When Cu$_{2}$HfAl (P6$_{3}$/mmc) is calculated with r2SCAN, the density of states at the Fermi energy is 0.31 per eV per atom.
When NiV2Se4S2 (C2/m) is calculated with r²SCAN+rVV10, the density of states at the Fermi energy is 0.25 per eV per atom.
When AuGeSb (C2) is calculated with r²SCAN+rVV10, the density of states at the Fermi energy is 0.031 per eV per atom.
When SrLaPt8B2 (P6/mmm) is calculated with r2SCAN, the density of states at the Fermi energy is 0.31 per eV per atom.
When InCr$_{5}$Se$_{8}$ (F-43m) is calculated with r2SCAN, the density of states at the Fermi energy is 0.022 per eV per atom.
When Sc$_{5}$Re$_{8}$Si$_{12}$ (Amm2) is calculated with r2SCAN, the density of states at the Fermi energy is 0.22 per eV per atom.
We ran r2SCAN on Ni$_{8}$Al$_{2}$Sn (C2/m) and found that its density of states at the Fermi energy is 0.76 per eV per atom.
We ran r2SCAN on Y$_{2}$PtZn (Amm2) and found that its density of states at the Fermi energy is 0.76 per eV per atom.
We ran r2SCAN on Hf2C (Pnma) and found that its density of states at the Fermi energy is 0.54 per eV per atom.
When EuCd$_{2}$Sb$_{2}$ (P-3m1) is calculated with r²SCAN+rVV10, the density of states at the Fermi energy is 0.068 per eV per atom.
We ran r2SCAN on Pb$_{2}$Sb$_{2}$O$_{7}$ (Fd-3m) and found that its density of states at the Fermi energy is 0.37 per eV per atom.
When Cu$_{5}$AuGe (Cmmm) is calculated with r2SCAN, the density of states at the Fermi energy is 0.36 per eV per atom.
When Ti6Fe5Ru (Immm) is calculated with r2SCAN, the density of states at the Fermi energy is 0.19 per eV per atom.
When La6GaSi2 (Immm) is calculated with r2SCAN, the density of states at the Fermi energy is 0.80 per eV per atom.
We ran r2SCAN on FeCu2Zn (P4mm) and found that its density of states at the Fermi energy is 0.37 per eV per atom.
When LuRh$_{3}$B$_{2}$ (P6/mmm) is calculated with r2SCAN, the density of states at the Fermi energy is 0.35 per eV per atom.